HfSSe in P63mc | r2SCAN+rVV10 | compression modulus 37 GPa